{"formula": "In0.1875Al0.6875Ga0.125As–AlAs1−xPx (x = 0.1875) heterointerface, coherently strained to (001)-oriented GaAs", "xc": "HSE06+SOC", "band offset CBM(AlAs0.8125P0.1875) − CBM(In0.1875Al0.6875Ga0.125As) [eV]": -0.208, "band offset VBM(In0.1875Al0.6875Ga0.125As) − VBM(AlAs0.8125P0.1875) [eV]": 0.324, "calculated bandgap of In0.1875Al0.6875Ga0.125As [eV]": 1.84, "calculated bandgap of AlAs0.8125P0.1875 [eV]": 1.96}